Calculated properties

Calculations on RuGe2 [C2/m] with DFT-r2SCAN yield a unit cell volume (12 atoms) of 186.8 Å³.

With r²SCAN+rVV10, we obtain for RbInS2 [I-42d] a unit cell volume of 470.7 Å³ and a number of atoms in the cell of 16.

With r²SCAN+rVV10, we obtain for LiIr2Sn [Fm-3m] a unit cell volume (16 atoms) of 232.8 Å³.

Calculations on Au6AlSi [Pmc2_1] with DFT-r2SCAN yield a unit cell volume of 287.5 Å³ and a number of formula units Z of 2.

Calculations on gamma-nitrogen with r²SCAN+rVV10 yield a unit cell volume of 80.60 Å³ and a number of atoms in the cell of 4.

Calculations on YSc2AlN4 [Pm] with SevenNet-l3i5 (machine-learned potential) yield a unit cell volume (8 atoms) of 110.2 Å³.

Calculations on Ta2WRu [P4/mmm] with DFT-PBEsol yield a unit cell volume of 64.02 Å³ and a number of atoms in the cell of 4.

With DFT-PBEsol, we obtain for Sr2YS3 [P-3m1] a unit cell volume of 143.9 Å³ and a number of atoms in the cell of 6.